Formula  Symmetry  Theory  Result
SrMgSn2O6  P42/nmc  r2SCAN  cell volume V 486.0 Å³; number of formula units Z 4
tetragonal Cs₂GeI₄  I4/mmm  optB86b-vdW  volume of the conventional unit cell 644.4 Å³; number of atoms in the cell 14
Sc6AsN5  P31m  PBEsol  volume of the unit cell (Z = 1) 185.3 Å³
Hf3SeS4Te  P1  rev-vdW-DF2  unit cell volume (9 atoms) 221.7 Å³
orthorhombic TlCuHfS₃  Cmcm  r2SCAN  unit-cell volume (24 atoms) 515.0 Å³
tetragonal Sc₂CrCo₉  P4/mmm  PET-OMat-S (machine-learned potential)  unit cell volume 143.9 Å³; number of formula units Z 1
tetragonal Eu₂NiGa₁₀  I4/mmm  PBE+U  unit-cell volume 512.5 Å³; number of atoms in the cell 26; volume per atom 19.71 Å³
half-Heusler LiZnAs  F-43m  SevenNet-l3i5 (machine-learned potential)  volume of the conventional unit cell 213.7 Å³; number of formula units Z 4